DFT results

We ran r2SCAN on Rb2HgS2 (Pbcm) and found that its rms displacement of S along one axis at 0 K is 6.4 pm, its rms displacement of S along one axis at room temperature is 16.2 pm, its rms displacement of Rb along one axis at 0 K is 5.7 pm, its rms displacement of Rb along one axis at room temperature is 17.1 pm, its rms displacement of Hg along one axis at 0 K is 4.5 pm and its rms displacement of Hg along one axis at room temperature is 16.4 pm.
We ran r2SCAN on chalcopyrite ZnGeP2 (I-42d) and found that its rms displacement of P along one axis at 0 K is 4.7 pm, its rms displacement of P along one axis at room temperature is 7.9 pm, its rms displacement of Zn along one axis at 0 K is 4.5 pm, its rms displacement of Zn along one axis at room temperature is 9.2 pm, its rms displacement of Ge along one axis at 0 K is 3.9 pm and its rms displacement of Ge along one axis at room temperature is 7.7 pm.
We ran r2SCAN on wurtzite GaN (P63mc) and found that its rms displacement of N along one axis at 0 K is 4.8 pm, its rms displacement of N along one axis at room temperature is 6.2 pm, its rms displacement of Ga along one axis at 0 K is 3.5 pm and its rms displacement of Ga along one axis at room temperature is 5.8 pm.
When orthorhombic CsSm$_2$CuSe$_4$ (Cmcm) is calculated with r2SCAN, the rms displacement of Cu along one axis at 0 K is 5.3 pm, the rms displacement of Cu along one axis at room temperature is 12.7 pm, the rms displacement of Se along one axis at 0 K is 4.3 pm, the rms displacement of Se along one axis at room temperature is 10.0 pm, the rms displacement of Cs along one axis at 0 K is 4.4 pm and the rms displacement of Cs along one axis at room temperature is 11.8 pm.
When cubic In$_7$AlAs$_8$ (F-43m) is calculated with r2SCAN, the rms displacement of Al along one axis at 0 K is 5.4 pm, the rms displacement of Al along one axis at room temperature is 10.0 pm, the rms displacement of As along one axis at 0 K is 4.2 pm, the rms displacement of As along one axis at room temperature is 9.9 pm, the rms displacement of In along one axis at 0 K is 4.2 pm and the rms displacement of In along one axis at room temperature is 10.9 pm.